| Compound | Space group | Case | Method | Remark | Result |
|---|---|---|---|---|---|
| V2Pt3Zn | P4/mmm, #123 | +0.8% biaxial strain in the (110) plane | rMS-RPBEl | - | density of states within about 0.2 eV of the Fermi energy 0.561 states/eV per atom |
| Pd6Al2P | P-62m | - | DFT (r2SCAN) | - | maximum ρλ over the transport axes 20.3 ×10⁻¹⁶ Ω m² |
| Tl2RhBr6 | Fm-3m, #225 | - | r2SCAN+rVV10 | - | Drude plasma energy ħΩ_p 1.30 eV; root-mean-square Fermi velocity 1.57 ×10⁵ m/s; product of electrical resistivity ρ and carrier mean free path λ 48.1 ×10⁻¹⁶ Ω m²; charge-current spin polarization P_j -100 % |
| C2H8Co2O8P2 | P2_1/c, #14 | - | r2SCAN+rVV10 | - | average Bader volume of Co 9.3 Å³; average Bader volume of H 4.4 Å³; average Bader volume of C 10.5 Å³; average Bader volume of P 3.4 Å³; average Bader volume of O 14.6 Å³ |
| K2Y2NpS6 | C2/m, #12 | - | r2SCAN+rVV10 | - | average Bader charge of K 0.82 e; average Bader charge of Y 2.03 e; average Bader charge of Np 2.05 e; average Bader charge of S -1.29 e |
| BaAl2SnO6 | P4/mmm | at 12 GPa | DFT (r2SCAN) | - | volume change -5.547 % |
| SrNbSi2O7 | C2, #5 | - | DFT (r2SCAN) | - | ΔE_hull 65 meV per atom; E_coh per atom 6.42 eV atom⁻¹; crystallographic density D_x 4.18 g/cm3 |
| 1T-VSe2 | P-3m1 | j: 0.9, double counting: fixed, bands: r2scan, kelvin: 600 | r2SCAN+DMFT at 600 K with J = 0.9 eV and a fixed double counting, paramagnetic | - | DMFT-calculated electronic gap of the paramagnet 0.0 eV; largest dynamically screened local magnetic moment along a single axis in the paramagnetic phase (DMFT) 0.86 μ_B; maximum instantaneous local moment along a single axis (DMFT) 2.06 μ_B |
| CaYCuAg | F-43m, #216 | - | TPSS | - | formation energy from the elements -0.14 eV atom⁻¹ |
| Dy(OH)2Cl | P2_1/m, #11 | - | r2SCAN+rVV10 shifted to the HSE06 gap | 4f levels left out | direct-transition absorption onset at α = 1 × 10⁴ cm⁻¹ 7.09 eV; theoretical offset of the absorption onset above the band gap 0.83 eV; direct-transition absorption onset at α = 10 × 10⁴ cm⁻¹ 7.41 eV; direct-transition absorption coefficient α(589 nm) 0.00 per μm; ideal solar conversion efficiency of a 0.5 micron thick PV cell without phonon-assisted absorption 0.0 % |
| InSiPo | R-3m, #166 | - | r2SCAN+rVV10 | - | in-plane electron effective mass m*_ab 0.093 m₀; electron effective mass along [001] 1.2 m₀ |
| P4mm PbTiO3(210) on I4/mmm OsAl2(110) | - | - | r2SCAN+rVV10 | - | ideal work of separation (W_sep) 1.52 J/m2; shortest film–substrate distance 1.85 Å; interfacial dipole -0.54 eV |